Formula, Space group, Functional, Result
Al3CuY3Zn2, P-62m, BLYP, volume of the conventional unit cell (9 atoms) 186.8 Å³
ScAlTe3Cl, P-3m1, r2SCAN+D4, volume of the conventional unit cell (12 atoms) 376.6 Å³